Calculated properties

NpOs2 (space group Fd-3m) / DFT (r2SCAN) / electrons per atom (filled shells, Np 6d) 2.6 / band centre from the Fermi level (filled shells, Np 6d) -3.12 eV / electrons per atom (filled shells, Np 5f) 4.0 / band centre from the Fermi level (filled shells, Np 5f) -0.99 eV / electrons per atom (filled shells, Os 5d) 6.8 / band centre from the Fermi level (filled shells, Os 5d) -3.07 eV
SnZrO3 (space group R-3), temp. 600 K / r²SCAN+rVV10 / median free path (heat carriers) 50 nm / median speed (heat carriers) 3.1 km/s / median lifetime (heat carriers) 18 ps
GeAsP (space group P21) / r²SCAN and r²SCAN+rVV10 / largest Pockels coefficient 2.66 pm/V / largest n3r 110 pm/V / largest n3r over the permittivity along the field 8.13 pm/V
CaMgInGa (space group F-43m) / DFT (r2SCAN) / permittivity at 633 nm (ε1) -19 / permittivity at 633 nm (ε2) 8.1